Simulation summary

| Formula | Space group | Theory | Result |
|---|---|---|---|
| Sc6FeAs2 | P-62m, #189 | r2SCAN meta-GGA | saturation magnetization 0.037 T; spin polarization at EF 38 % |
| KNpH2F8 | P-1, #2 | r2SCAN+rVV10 | saturation magnetization 0.14 T |
| La2Sc2BiSb | I4mm | r2SCAN+rVV10 | saturation magnetization 0.24 T; spin polarization at EF 26 % |
| VMnGaC | P-3m1 | r2SCAN meta-GGA | saturation magnetization 0.61 T; spin polarization at EF -36 % |
| Ba5P2 | C2/c | r2SCAN+rVV10 | saturation magnetization 0.082 T; spin polarization at EF 77 % |
| Ba4YPt3O12 | C2/m, #12 | r2SCAN meta-GGA | saturation magnetization 0.037 T; spin polarization at EF -62 % |
| Sr2CaSbO6 | C2/m | r2SCAN meta-GGA | saturation magnetization 0.081 T; spin polarization at EF -100 % |
| Gd2V2O7 | P-1 | r2SCAN+U | saturation magnetization 0.73 T |
| Ta5CrRu4 | P4/mmm, #123 | r2SCAN meta-GGA | saturation magnetization 0.039 T; spin polarization at EF -25 % |
| Hf2Mn5AlB2 | P4/mbm | r2SCAN meta-GGA | saturation magnetization 0.86 T; spin polarization at EF -66 % |
| LaNiO3 | Pnma | r2SCAN+U | saturation magnetization 0.20 T; spin polarization at EF 100 % |
| VPd11 | Cmmm, #65 | r2SCAN meta-GGA | saturation magnetization 0.015 T; spin polarization at EF -25 % |